First-principles data

Formula, Space group, Theory, Result
IrCuCa2O6, "P21/c, No. 14", r²SCAN, hull distance 28 meV/atom; energy of cohesion 5.05 eV/atom; total DOS at the Fermi energy 0.10 per eV per atom; band-structure Sommerfeld coefficient γ_band 2.4 mJ/(mol K²); calculated density 6.31 g cm⁻³; heat of formation with spin-orbit effects included -1.835 eV/atom
Fe2Ca3N4, "Imm2, No. 44", r²SCAN, constant-volume heat capacity at 50 K 29.7 J/(mol K); constant-volume heat capacity at 100 K 84.6 J/(mol K); constant-volume heat capacity at 200 K 147.6 J/(mol K); constant-volume heat capacity at 298 K 177.3 J/(mol K); constant-volume heat capacity at 600 K 208.8 J/(mol K); constant-volume heat capacity at 1000 K 218.7 J/(mol K)
CrFeRbS3, "P21/m, No. 11", r²SCAN, hull distance 14 meV/atom; energy of cohesion 4.01 eV/atom; total DOS at the Fermi energy 0.13 per eV per atom; band-structure Sommerfeld coefficient γ_band 1.80 mJ/(mol K²); calculated density 3.65 g cm⁻³
LiBaPO4, P63, "r2SCAN, harmonic, at constant volume", harmonic vibrational heat capacity at 298 K calculated with r2SCAN 119.7 J/(mol K)
Ca3Cu8Zn, R3m, r²SCAN, hull distance 69 meV/atom; energy of cohesion 3.31 eV/atom; total DOS at the Fermi energy 0.45 per eV per atom; band-structure Sommerfeld coefficient γ_band 12.7 mJ/(mol K²); calculated density 6.07 g cm⁻³
Zn5Pd4Ru, "Pmmm, No. 47", r²SCAN, hull distance 41 meV/atom; energy of cohesion 3.46 eV/atom; total DOS at the Fermi energy 0.29 per eV per atom; band-structure Sommerfeld coefficient γ_band 6.9 mJ/(mol K²); calculated density 10.26 g cm⁻³
Pd4Ge, "P-1, No. 2", "r2SCAN, harmonic", high-to-low edge ratio of the lowest-lying vibrational band gap at the r2SCAN level (1 if no gap opens) 1; zero-point energy (r2SCAN) 25.4 meV/atom; r2SCAN vibrational entropy at 298 K 192.0 J/(mol K)
PuBi2CaO8, "Cmmm, No. 65", r²SCAN, hull distance 70 meV/atom; energy of cohesion 4.69 eV/atom; total DOS at the Fermi energy 0.07 per eV per atom; band-structure Sommerfeld coefficient γ_band 2.0 mJ/(mol K²); calculated density 7.62 g cm⁻³; heat of formation with spin-orbit effects included -1.932 eV/atom
ordered W0.5Mo0.5Te2, "P-6m2, No. 187", r2SCAN+rVV10, constant-volume heat capacity at 50 K 24.6 J/(mol K); constant-volume heat capacity at 100 K 50.4 J/(mol K); constant-volume heat capacity at 200 K 66.9 J/(mol K); constant-volume heat capacity at 298 K 71.1 J/(mol K); constant-volume heat capacity at 600 K 73.8 J/(mol K); constant-volume heat capacity at 1000 K 74.4 J/(mol K)
NiMgO3, "R-3, No. 148", "r2SCAN, quasi-harmonic to first order, at constant pressure, with the electrons' part, if any", r2SCAN isobaric heat capacity at 300 K 87.5 J/(mol K)
CuCo3Sc4, "P4/mmm, No. 123", r²SCAN, hull distance 0.0 meV/atom; energy of cohesion 4.57 eV/atom; total DOS at the Fermi energy 0.46 per eV per atom; band-structure Sommerfeld coefficient γ_band 8.64 mJ/(mol K²); calculated density 5.47 g cm⁻³
Zr3O, "R-3c, No. 167", r²SCAN, constant-volume heat capacity at 50 K 18.0 J/(mol K); constant-volume heat capacity at 100 K 49.6 J/(mol K); constant-volume heat capacity at 200 K 78.4 J/(mol K); constant-volume heat capacity at 298 K 88.4 J/(mol K); constant-volume heat capacity at 600 K 96.8 J/(mol K); constant-volume heat capacity at 1000 K 98.8 J/(mol K)